[r2SCAN] rhombohedral MgLu2SnO6 (space group No. 148): unit cell volume (hexagonal axes) = 372.6 Å³, number of formula units Z = 3
[r2SCAN] tetragonal Th2Al (space group No. 140): unit-cell volume = 338.5 Å³, number of formula units Z = 4
[SevenNet-0 (machine-learned potential)] tetragonal Cs2Cd2F4BrCl (space group No. 107): conventional cell volume (20 atoms) = 547.2 Å³
[r2SCAN] LiNdO2 (space group Pmmn): volume of the unit cell (Z = 2) = 99.92 Å³
[PBE] orthorhombic Sm3O3I2Cl (space group No. 67): unit cell volume = 981.4 Å³, number of formula units Z = 4
[r2SCAN] LaNi2RuGa4 (space group R-3m): volume of the conventional unit cell (hexagonal axes, Z = 3) = 397.4 Å³
[r2SCAN] orthorhombic AgAl3 (space group No. 47): conventional cell volume (Z = 1) = 65.50 Å³, volume per atom = 16.37 Å³
[PET-OMAD-S (machine-learned potential)] monoclinic Ag2In2Bi (space group No. 8) (remark: doubtful: it relaxed to a cell whose proportions differ from the given one's by over 8%): volume of the conventional unit cell (10 atoms) = 225.0 Å³
[SevenNet-l3i5 (machine-learned potential)] tetragonal LaKF4 (space group No. 123): unit-cell volume (Z = 1) = 105.9 Å³, volume per atom = 17.65 Å³
[r2SCAN] monoclinic Rh2Si3Bi (space group No. 6): unit cell volume (78 atoms) = 1415 Å³
[r2SCAN] chalcopyrite LiGaTe2 (space group I-42d): cell volume (Z = 4) = 480.2 Å³, volume per atom = 30.01 Å³
[PBEsol] BaPtSnGe2 (space group Fmm2): volume of the unit cell = 458.1 Å³, number of atoms in the cell = 20
[PBEsol] rhombohedral TlAlPAs (space group No. 160): unit cell volume (hexagonal axes) = 597.3 Å³, number of formula units Z = 6
[r2SCAN] monoclinic TiNiCu2 (space group No. 11): unit cell volume (Z = 2) = 98.96 Å³, volume per atom = 12.37 Å³
[r2SCAN] tetragonal Sc4ZrTiIn6 (space group No. 139): unit cell volume = 520.5 Å³, number of formula units Z = 2, volume per atom = 21.69 Å³
[r2SCAN] monoclinic K2Si2O5 (space group No. 9): unit cell volume = 1655 Å³, number of atoms in the cell = 108
[SCAN] sphalerite-type CuF: volume of the conventional unit cell = 108.6 Å³, number of atoms in the cell = 8
[r2SCAN] rhombohedral PdHfF6 (space group No. 148): conventional cell volume (hexagonal axes, Z = 3) = 364.3 Å³
[LDA] tetragonal UCoSn5 (space group No. 123): cell volume = 148.5 Å³, number of atoms in the cell = 7
[MACE-MPA-0+D3(BJ) (machine-learned potential)] trigonal Al4Te2SeS (space group No. 156): conventional cell volume = 212.4 Å³, number of formula units Z = 1, volume per atom = 26.55 Å³
[LAK] trigonal Sn5Si2C (space group No. 156): unit cell volume (8 atoms) = 221.4 Å³
[rVV10] triclinic C42H24N16Te2 (space group No. 2): cell volume = 999.0 Å³, number of formula units Z = 1
[MACE-MPA-0 (machine-learned potential)] orthorhombic Sr2OsRuFe2Si4 (space group No. 21) (remark: not the ground state): volume of the unit cell (20 atoms) = 359.0 Å³
[BLYP] Ba4SbCl5 (space group Immm): cell volume V = 825.2 Å³, number of formula units Z = 2
[PET-OMat-S (machine-learned potential)] stishovite (SiO2): cell volume V = 48.30 Å³, number of atoms in the cell = 6
[SevenNet-l3i5 (machine-learned potential)] cubic Au2Sb (space group No. 225): unit cell volume = 291.3 Å³, number of formula units Z = 4
[r²SCAN+rVV10] tetragonal CaAu4Cd2 (space group No. 139): unit-cell volume (Z = 2) = 279.0 Å³
[r²SCAN+rVV10] rhombohedral TlYTe2 (space group No. 166): unit cell volume (hexagonal axes) = 409.3 Å³, number of atoms in the cell = 12
[PET-OMAD-S (machine-learned potential)] B2 MgAg: unit cell volume = 35.30 Å³, number of atoms in the cell = 2
[PET-OMAD-S (machine-learned potential)] rhombohedral Hf2Zr2WC5 (space group No. 166): unit cell volume (hexagonal axes, 30 atoms) = 357.5 Å³
[r²SCAN+rVV10] triclinic Ag2W2O7 (space group No. 2): unit cell volume = 293.0 Å³, number of formula units Z = 2
[r²SCAN+D3(BJ)] Ta2ZrS2Se4 (space group P3m1): cell volume V (Z = 1) = 205.8 Å³